Simulation summary

[r2SCAN+rVV10] Th4OsRhTe2 [P2/m, #10]: colour CIELAB (L*) = 70, colour CIELAB (a*) = 3, colour CIELAB (b*) = -5, colour CIELAB (C*) = 6